Calculated properties

[HSE06+D3] potassium hyperoxide (Immm): net magnetisation = 0.00 μB per formula unit
[MS-PBEl] FeCoPtAu5 (Pmm2) (remark: another spin order may be lower): net magnetisation = 5.38 μB per formula unit